With r2SCAN shifted to the HSE06 gap, we obtain for YAg2InS4 in #74 a calculated absorption onset energy minus bandgap of 0.41 eV, an E_onset (direct absorption, α = 10/μm) of 2.93 eV, a coefficient of direct absorption for 589 nm light of 5.8 per μm and an ideal solar cell efficiency for a 0.5 μm thick absorber with direct absorption only of 23.9 %.

With r2SCAN+U shifted to the HSE06 gap, we obtain for Fe2PaTiO6 in #1 a calculated absorption onset energy minus bandgap of 0.08 eV, an E_onset (direct absorption, α = 10/μm) of 3.28 eV, a coefficient of direct absorption for 589 nm light of 0.00 per μm and an ideal solar cell efficiency for a 0.5 μm thick absorber with direct absorption only of 13.6 %.

With r2SCAN shifted to the HSE06 gap, we obtain for La3EuO4Cl4 in #25 a calculated absorption onset energy minus bandgap of 0.03 eV, an E_onset (direct absorption, α = 10/μm) of 2.95 eV, a coefficient of direct absorption for 589 nm light of 0.00 per μm and an ideal solar cell efficiency for a 0.5 μm thick absorber with direct absorption only of 7.8 %.

With r2SCAN shifted to the HSE06 gap, we obtain for Li2BaAsP in #107 a calculated absorption onset energy minus bandgap of 0.61 eV and an ideal solar cell efficiency for a 0.5 μm thick absorber with direct absorption only of 16.8 %.

With r2SCAN shifted to the HSE06 gap, we obtain for CuInZrSe3 in Cmcm a calculated absorption onset energy minus bandgap of 0.22 eV, an E_onset (direct absorption, α = 10/μm) of 1.85 eV, a coefficient of direct absorption for 589 nm light of 15 per μm and an ideal solar cell efficiency for a 0.5 μm thick absorber with direct absorption only of 23.1 %.

With r2SCAN+rVV10 shifted to the HSE06 gap, we obtain for Cs3CaHg2Cl9 in P-3m1 a calculated absorption onset energy minus bandgap of 0.23 eV, an E_onset (direct absorption, α = 10/μm) of 3.85 eV, a coefficient of direct absorption for 589 nm light of 0.00 per μm and an ideal solar cell efficiency for a 0.5 μm thick absorber with direct absorption only of 8.9 %.

Calculations on K3Pm2DyTe6 in #12 with r2SCAN+rVV10 shifted to the HSE06 gap (remark: 4f levels left out) yield a calculated absorption onset energy minus bandgap of 0.87 eV, an E_onset (direct absorption, α = 10/μm) of 2.84 eV, a coefficient of direct absorption for 589 nm light of 0.00 per μm and an ideal solar cell efficiency for a 0.5 μm thick absorber with direct absorption only of 5.3 %.

Calculations on Ca5Al2As6 in #55 with r2SCAN shifted to the HSE06 gap yield a calculated absorption onset energy minus bandgap of 0.56 eV, an E_onset (direct absorption, α = 10/μm) of 2.29 eV, a coefficient of direct absorption for 589 nm light of 8.9 per μm and an ideal solar cell efficiency for a 0.5 μm thick absorber with direct absorption only of 21.4 %.

With r2SCAN shifted to the HSE06 gap with spin–orbit coupling, we obtain for KSnBi in #186 a calculated absorption onset energy minus bandgap of 0.17 eV, an E_onset (direct absorption, α = 10/μm) of 1.17 eV, a coefficient of direct absorption for 589 nm light of 39 per μm and an ideal solar cell efficiency for a 0.5 μm thick absorber with direct absorption only of 0.1 %.

With r2SCAN+rVV10 shifted to the HSE06 gap, we obtain for AcPtI in #164 a calculated absorption onset energy minus bandgap of 0.22 eV, an E_onset (direct absorption, α = 10/μm) of 1.21 eV, a coefficient of direct absorption for 589 nm light of 35 per μm and an ideal solar cell efficiency for a 0.5 μm thick absorber with direct absorption only of 25.0 %.

Calculations on CdSnAsP in #24 with r2SCAN+rVV10 shifted to the HSE06 gap yield a calculated absorption onset energy minus bandgap of 0.10 eV, an E_onset (direct absorption, α = 10/μm) of 2.03 eV, a coefficient of direct absorption for 589 nm light of 12 per μm and an ideal solar cell efficiency for a 0.5 μm thick absorber with direct absorption only of 22.3 %.

Calculations on KAu3SeS in #156 with r2SCAN+rVV10 shifted to the HSE06 gap yield a calculated absorption onset energy minus bandgap of 0.61 eV, an E_onset (direct absorption, α = 10/μm) of 2.68 eV, a coefficient of direct absorption for 589 nm light of 0.00 per μm and an ideal solar cell efficiency for a 0.5 μm thick absorber with direct absorption only of 10.2 %.